DFT results

At the r2SCAN level, C2 Na1 O6 Y1 in C2/c, monoclinic shows an electron mass (along b) of 1.0 m_e, an electron mass (at 19° from the normal to the ab plane) of 1.1 m_e and an electron mass (at 19° from a) of 1.7 m_e.

At the r2SCAN+U level, Co1 F6 In1 in P-1, triclinic shows an electron mass (at 2° from b) of 24 m_e.